With r²SCAN+rVV10, we obtain for C15H20N2O [No. 9] a volume of 8 Å³/atom.
Calculations on SrAg2MnS4 [No. 121] with r2SCAN meta-GGA yield a volume of 22 Å³/atom.